* Fe2BC3 [Fmm2, no. 42]: r²SCAN (remark: another spin order may be lower) magnetic moment per formula unit 5.24 μB
* TiMo2Te4 [C2/m, no. 12]: r²SCAN+rVV10 magnetic moment per formula unit 0.00 μB
* PuIn2 [Fd-3m]: mBEEF (remark: another spin order may be lower) magnetic moment per formula unit 6.28 μB
* MnFe6 [C2/m, no. 12]: r²SCAN (remark: another spin order may be lower) magnetic moment per formula unit 14.65 μB
* Mn2FeGa [P4/mmm, no. 123]: r²SCAN+SOC (remark: other calculations of this phase find no net moment) magnetic moment per formula unit 7.26 μB
* Sc3Zr4Al [Immm, no. 71]: r²SCAN magnetic moment per formula unit 0.00 μB
* Mg2FeV3O11 [P-1, no. 2]: r²SCAN+U magnetic moment per formula unit 0.00 μB
* Sn12Ge11TeO48 [Cmmm, no. 65]: B3LYP magnetic moment per formula unit 0.00 μB
* AuInSiTe4 [C2, no. 5]: r²SCAN magnetic moment per formula unit 0.00 μB
* Zr2CrSi2 [P4/mbm]: r²SCAN magnetic moment per formula unit 0.00 μB
* Ba2RuCdO6 [C2/m]: r²SCAN magnetic moment per formula unit 2.0 μB
* NaTlMg2Cl6 [P-31m, no. 162]: r²SCAN+rVV10 magnetic moment per formula unit 0.00 μB
* Fr2MnI5 [I4mm]: r²SCAN+U+rVV10 magnetic moment per formula unit 4.0 μB
* Pa2ZnC2 [I4/mmm, no. 139]: r²SCAN magnetic moment per formula unit 0.00 μB
* Ni5Ti3O12 [R3, no. 146]: r²SCANh (remark: the magnetic order is undecided) magnetic moment per formula unit 4.0 μB
* CaMgPt2 [P4/mmm, no. 123]: r²SCAN magnetic moment per formula unit 0.00 μB